First-principles data

4H-SiC, complex of vanadium at the Si position and C on the Si site by r²SCAN => lowest energy found relative to the nearest-neighbour configuration for defects 4.36 Å apart in charge state +1 0.03 eV
hafnon (HfSiO4), N-N pair (N_{O}–N_{O}) by r²SCAN => lowest energy found relative to the nearest-neighbour configuration for defects 3.36 Å apart in charge state -2 -0.14 eV, lowest energy found relative to the nearest-neighbour configuration for defects 4.03 Å apart in charge state -2 0.04 eV, lowest energy found relative to the nearest-neighbour configuration for defects 4.14 Å apart in charge state -2 -0.15 eV, lowest energy found relative to the nearest-neighbour configuration for defects 4.19 Å apart in charge state -2 0.06 eV, lowest energy found relative to the nearest-neighbour configuration for defects 4.53 Å apart in charge state -2 -0.15 eV, lowest energy found relative to the nearest-neighbour configuration for defects 4.9 Å apart in charge state -2 -0.12 eV